When VB (space group Pnma) is calculated with r²SCAN, the resistivity at 300 K is 11.6 μΩ cm. Experimentally, VB (Cmcm) has a resistivity of 35 μΩ cm (approximate).

When SnZnRh (space group F-43m) is calculated with r²SCAN, the resistivity at 300 K is 12.4 μΩ cm.

When Y2Ga2Te (space group R-3m) is calculated with r²SCAN, the resistivity at 300 K is 28.0 μΩ cm.

We ran r²SCAN on OsHo2Ge2 (space group C2/m) and found that its resistivity at 300 K is 150.0 μΩ cm.

When CuAuSc (space group Cmcm) (constrained to the ScNiCu lattice) is calculated with PBEsol, the resistivity at 300 K is 12.0 μΩ cm.

We ran r²SCAN on B2 TlLa and found that its resistivity at 300 K is 56.0 μΩ cm.

When VWCN (space group Amm2) (on the lattice of NbWCN) is calculated with PBEsol (remark: doubtful), the resistivity at 300 K is 26.8 μΩ cm.

When ZrTa2C3 (space group Immm) is calculated with PBEsol, the resistivity at 300 K is 15.9 μΩ cm.

When TiBe (space group Pm-3m) is calculated with r²SCAN, the resistivity at 300 K is 22.0 μΩ cm.

When CuSr2Ba2 (space group P4/mmm) is calculated with r²SCAN, the resistivity at 300 K is 52.9 μΩ cm.

We ran r²SCAN on Ca2Pd3Ge (space group R-3m) and found that its resistivity at 300 K is 13.0 μΩ cm.

When Zr2ScN3 (space group Immm) is calculated with PBEsol, the resistivity at 300 K is 11.4 μΩ cm.

We ran r²SCAN on AlPd6Ca2 (space group Fm-3m) and found that its resistivity at 300 K is 8.7 μΩ cm.

We ran PBEsol on TiB (space group Cmcm) and found that its resistivity at 300 K is 14.5 μΩ cm. As measured, TiB (rhombic, Pnma) has a resistivity of 40 μΩ cm.

When W2LaSi2C (space group P4/mmm) is calculated with PBEsol, the resistivity at 300 K is 30.9 μΩ cm.

We ran PBEsol+SOC on TiHf2N (space group Immm) and found that its resistivity at 300 K is 29.0 μΩ cm.